Computed values

| Crystal | Space group | System | Method | Result |
|---|---|---|---|---|
| Ti5Nb5Mo2 | C2/m | - | r²SCAN | energy above hull 48 meV/atom; cohesive energy 5.57 eV/atom; states at Fermi level 1.27 per eV per atom; unenhanced Sommerfeld coefficient 35.8 mJ/(mol K²); density 7.21 g/cm³ |
| TiLa₂Te | #166 | with the lattice vectors of La₂IrTe | PBEsol+DMFT | electronic heat capacity coefficient γ 60.24 mJ/(mol K²) |